We ran PBEsol+DMFT on CoAl2 [I4/mmm] and found that its Sommerfeld parameter γ is 4.815 mJ/(mol K²). When the (101) face of TiAu2 [I4/mmm] (film thickness 15.8 Å) is calculated with PBEsol+DMFT, the Sommerfeld parameter γ is 14.604 mJ/(mol K²).